First-principles data

At the DFT (r2SCAN) level, cubic Mn$_4$WZr (F-43m, cubic) shows a cell volume (24 atoms) of 313.3 Å³. At the rVV10 level, rhombohedral ZnS$_2$C$_2$O$_6$F$_6$ (R-3, rhombohedral) shows a cell volume V (hexagonal axes) of 657.0 Å³ and a number of formula units Z of 3. According to DFT (r2SCAN), orthorhombic WSiO$_5$ (Pna2$_1$, orthorhombic) has a unit cell volume (28 atoms) of 401.0 Å³. According to hybrid DFT (HSE06), tetragonal SnHgBeSe$_4$ (I-4, tetragonal) has a cell volume of 366.2 Å³ and a number of formula units Z of 2. According to PET-OMat-S (machine-learned potential), CoRhAsBi (P3m1) has a volume of the conventional unit cell (4 atoms) of 71.04 Å³. According to CHGNet 0.3.0 (machine-learned potential), rhombohedral MoMn$_2$N (R3m, rhombohedral) has a unit cell volume (hexagonal axes) of 133.6 Å³, a number of atoms in the cell of 12 and a volume per atom of 11.13 Å³. At the r2SCAN+U+rVV10 level, orthorhombic V$_2$O$_3$F (Pca2$_1$, orthorhombic) shows a cell volume (Z = 4) of 259.2 Å³ and a volume per atom of 10.80 Å³. According to EAM (force field), orthorhombic Ag$_3$Au (Pmm2, orthorhombic) has a volume of the conventional unit cell (Z = 1) of 67.83 Å³. According to r2SCAN+U, monoclinic SnHf$_2$O$_6$ (C2/m, monoclinic) has a volume of the conventional unit cell of 204.5 Å³, a number of atoms in the cell of 18 and a volume per atom of 11.36 Å³. At the MACE-MPA-0 (machine-learned potential) level, SnSiO4 (P21) shows a cell volume of 188.8 Å³, a number of atoms in the cell of 12 and a volume per atom of 15.73 Å³. According to DFT (r2SCAN), hexagonal CsPbCO$_3$F (P-6m2, hexagonal) has a cell volume V of 126.5 Å³ and a number of formula units Z of 1. According to vdW-DF-cx, tetragonal ZrSe$_2$ (P4$_2$/nmc, tetragonal) has a unit cell volume (6 atoms) of 143.2 Å³. According to DFT (r2SCAN), orthorhombic BaSiS$_3$ (Pnma, orthorhombic) has a volume of the conventional unit cell of 493.8 Å³ and a number of formula units Z of 4. At the hybrid DFT (HSE06) level, KRb3I4 (Cmmm) shows a unit cell volume of 802.4 Å³ and a number of atoms in the cell of 16. At the r2SCAN+SOC level, trigonal WNbTa$_4$C$_3$ (P3m1, trigonal) shows a cell volume of 122.4 Å³ and a number of atoms in the cell of 9. According to PW91, hexagonal Fe$_2$PI (P-6m2, hexagonal) (remark: doubtful) has a conventional cell volume of 73.31 Å³ and a number of formula units Z of 1.